crystal	symmetry	method	result
B7NSb6	R3, rhombohedral	PBEsol	unit cell volume (hexagonal axes) 654.2 Å³; number of formula units Z 3
UHg2	P6/mmm	LDA	unit cell volume 63.61 Å³; number of formula units Z 1; volume per atom 21.20 Å³